DFT results

AgGaSnS4 in I-4 | r2SCAN+rVV10 | atomic volume 23.6 A^3/atom
AgAuGa in P-6m2 | r2SCAN | silver 4d density of states at the Fermi energy per eV per silver atom 0.067 | gold 5d density of states at the Fermi energy per eV per gold atom 0.12 | gallium 4s density of states at the Fermi energy per eV per gallium atom 0.11 | gallium 4p density of states at the Fermi energy per eV per gallium atom 0.42
lithium hexafluoroplatinate(IV) in No. 136, p-type conduction | r2SCAN with spin–orbit coupling (remark: The holes are so heavy that they may hop rather than move in bands, which the calculation assumes) | S at carrier concentration 1e+18 cm⁻³ and T = 300 K 847 uV/K | S at carrier concentration 1e+19 cm⁻³ and T = 300 K 648 uV/K | S at carrier concentration 1e+20 cm⁻³ and T = 300 K 450 uV/K | S at carrier concentration 1e+21 cm⁻³ and T = 300 K 249 uV/K
KNaGdTaO5 in P4/nmm | r2SCAN | saturation magnetization 0.62 T
AtBr₄Cs in No. 15 | r2SCAN+rVV10 | effective mass of electrons 2.20 m0
Ge₂Ni₆Si₂Ti in No. 38 | LDA | mean density of states in a window of roughly ±0.4 eV centred on EF 0.577 states/eV per atom
aluminium tetraoxycarbide in No. 36 | PBEsol | total (electronic + ionic) dielectric constant 6.3
AgO₈Ta₃ in No. 14 | r2SCAN | E_hull 14 meV atom⁻¹ | E_coh 6.85 eV atom⁻¹ | density 8.64 g/cc | formation enthalpy with spin-orbit coupling -2.722 eV atom⁻¹